First-principles data

| Formula | Space group | Functional | Result |
|---|---|---|---|
| Al5P4Sb | I-4m2 | r2SCAN | unit-cell volume 442.5 Å³; number of atoms in the cell 20; volume per atom 22.12 Å³ |
| BaTaNbO6 | Pmc2_1 | r2SCAN | unit cell volume 249.8 Å³; number of atoms in the cell 18 |
| TiMn2 | R-3m | r2SCAN | conventional cell volume (hexagonal axes) 248.6 Å³; number of formula units Z 6 |
| HgMg2S2Se | R3m | HSE06 | unit-cell volume (hexagonal axes) 448.0 Å³; number of formula units Z 3 |
| Pt4Ge5 | P6_3/mmc | r2SCAN | conventional cell volume 327.6 Å³; number of formula units Z 2; volume per atom 18.20 Å³ |
| D019 Fe3Sn | P6_3/mmc | r2SCAN | unit cell volume (Z = 2) 113.4 Å³ |
| AlSiS | R-3m | rev-vdW-DF2 | volume of the conventional unit cell (hexagonal axes, 18 atoms) 387.5 Å³; volume per atom 21.53 Å³ |
| NaScTi2O6 | R3 | MACE-MPA-0 (machine-learned potential) | cell volume (hexagonal axes) 338.8 Å³; number of formula units Z 3 |
| Hf4PdCu | P4/mmm | r2SCAN | unit cell volume 113.5 Å³; number of atoms in the cell 6 |
| TeICl | P1 | r2SCAN+D3(BJ) | unit cell volume (6 atoms) 212.4 Å³ |
| VH | Cccm | r2SCAN | cell volume V (Z = 4) 67.12 Å³ |
| RbSrBi2O6 | P4/mmm | r2SCAN | volume of the unit cell (Z = 1) 154.5 Å³; volume per atom 15.45 Å³ |
| Cd3Hg2Se2Te3 | R3m | LDA | conventional cell volume (hexagonal axes) 937.8 Å³; number of formula units Z 3; volume per atom 31.26 Å³ |
| TiRh3 | Pm-3m | OFR2 | unit-cell volume (Z = 1) 55.16 Å³; volume per atom 13.79 Å³ |
| Sb8S6Te5Se | Pm | MACE-MPA-0+D3(BJ) (machine-learned potential) | conventional cell volume (20 atoms) 570.1 Å³ |
| TiGeF8 | R-3 | r2SCAN | unit-cell volume (hexagonal axes, Z = 9) 1142 Å³ |